{"compound": "LaOs3Si2", "space_group": "P6/mmm", "method": "WC", "volume of the unit cell [Å³]": 100.8, "number of formula units Z": 1}